Simulation summary

Ca2MgO6W (P21/c), N substitutional on O (N_O), Wyckoff 4e, fractional coordinates (0.26, 0.72, 0.45), defect formation energy minimized over allowed chemical potentials by r2SCAN with HSE06 band edges (remark: further charges may be stable) → formation energy with Fermi level at valence band top (charge +3) -2.31 eV, formation energy with Fermi level at valence band top (charge +2) -1.21 eV, formation energy with Fermi level at valence band top (charge +1) 0.79 eV, formation energy with Fermi level at valence band top (charge 0) 2.56 eV, formation energy with Fermi level at valence band top (charge -1) 4.53 eV
MgPdPt2O6 (Cmmm), Er on Pd's site, in equilibrium with the phases into which the crystal would decompose by r2SCAN with HSE06 band edges (remark: further charges may be stable) → formation energy with Fermi level at valence band top (charge +1) 2.30 eV